olivine-type Mg2GeSe4
functional: HSE06 hybrid DFT
calculated band gap: 2.4 eV
experiment: band gap = 2.02 eV (orthorhombic, single crystal)

monoclinic Mg2Te2O7 (#8), O vacancy, 4b lattice site, (x, y, z) = (0.39, 0.19, 0.68), host decomposition phases as chemical reservoirs
functional: r2SCAN with HSE06 band edges
remark: further charges may be stable; From another starting structure this defect rearranged the whole cell, so a lower form exists, its energies are upper limits, and its levels may be wrong
formation energy with Fermi level in mid gap: 0.84 eV